AlNi<sub>9</sub>La<sub>2</sub> [Cmmm] by r²SCAN → shortest Ni–Ni distance 2.45 Å, shortest Ni–Al bond length 2.47 Å, shortest La–Ni bond length 2.83 Å
Ni5Ru [Cmmm] by r²SCAN → cell volume per atom 11.2 Å3/atom
PbCa<sub>4</sub>O<sub>5</sub> [I4], in the Sr<sub>4</sub>PbO<sub>5</sub> lattice by HSE06 → calculated direct gap E<sub>g</sub>,dir 3.994 eV
AlN/AlGaN (75% Al) heterostructure, pseudomorphic on AlN(0001) by HSE06 + SOC → ΔE<sub>c</sub> (Al<sub>0.75</sub>Ga<sub>0.25</sub>N relative to AlN) -0.467 eV, calculated E<sub>g</sub>(AlN) 5.64 eV, calculated E<sub>g</sub>(Al<sub>0.75</sub>Ga<sub>0.25</sub>N) 5.04 eV
ordered In<sub>0.5</sub>Ga<sub>0.5</sub>BN<sub>2</sub> [Amm2], uniaxial strain ε = +1.2% along [010] by r2SCAN+D3(BJ)-ATM → static k value 36.1
CoV [P4/nmm] by PET-OMat-S (machine-learned potential) → E<sub>f</sub> -0.11 eV atom⁻¹
NiCr<sub>3</sub> [Cmmm] by GGA-PBEsol (remark: without LO-TO splitting) → highest-frequency Γ mode without LO–TO splitting 346 cm⁻¹
NiS<sub>3</sub>O<sub>9</sub> [Cc] by r2SCAN+U → stiffness matrix element C<sub>11</sub> 44.3 GPa, stiffness matrix element C<sub>12</sub> 19.9 GPa, stiffness matrix element C<sub>13</sub> 17.4 GPa, stiffness matrix element C<sub>22</sub> 48.8 GPa, stiffness matrix element C<sub>23</sub> 19.6 GPa, stiffness matrix element C<sub>33</sub> 71.5 GPa
Fe<sub>3</sub>LaBa<sub>2</sub>O<sub>9</sub>(10-11) surface [P-3m1], Ba termination above O and, on the other side, FeO<sub>2</sub> termination above LaO, FeO<sub>2</sub> and BaO by r²SCAN → azimuthally averaged mean surface stress (tensile > 0) -0.1 N/m
CdS [R3m], neutral S vacancy (site 3 of 3), 24-atom cell by DD-r2SCANH → calculated largest energy gap near the Fermi level 2.767 eV, calculated HOMO-LUMO energy gap ΔE<sub>HL</sub> 2.767 eV [observed: undoped CdS (hexagonal (greenockite)): band gap = 2.42 eV (direct)]
Al<sub>2</sub>La<sub>4</sub>O<sub>9</sub> [P2<sub>1</sub>/c], Co-on-Al substitution (Co<sub>Al</sub>), 4e site (0.15, 0.19, 0.62) by r2SCAN with HSE06 band edges → full width at half maximum of the emission band at room temperature for hole capture at charge -1 0.70 eV
Pd<sub>3</sub>LaSi [Imma] by r²SCAN → ρλ figure of merit along the worst transport axis 27.3 ×10⁻¹⁶ Ω m²
Rh<sub>2</sub>RuSc<sub>3</sub> [P4/mmm] by r²SCAN → bulk modulus B<sub>0</sub> 151 GPa
Re<sub>2</sub>Cs<sub>3</sub>OCl<sub>10</sub> [I4/mmm] by r2SCAN+rVV10 shifted to the HSE06 gap → long-wavelength index of refraction 1.98, electronic contribution to the dielectric constant 3.92, n at 589 nm 2.12, birefringence Δn at long wavelengths 0.330, birefringence value (Δn) at λ = 589 nm 0.573, absorption threshold for vertical transitions at α = 1 μm⁻¹ 1.73 eV
UBe13 [Fm-3c] by r²SCAN → shear modulus G 136 GPa, elastic modulus (E) 292 GPa, Poisson's ratio 0.08, ρ<sub>calc</sub> 4.41 g/cm3, modulus of hydrostatic compression 115 GPa, universal anisotropic index 0.01 [observed: density = 4.37 g/cm³, bulk modulus = 93 GPa (cubic, adiabatic, approximate); UBe13 (phase not stated): Poisson's ratio = 0.05 (polycrystal, 4 to 300 K, ultrasound velocities)]
Sr6Fe(CN2)2N3 [P21212] by HSE06 → calculated VBM–CBM gap 1.68 eV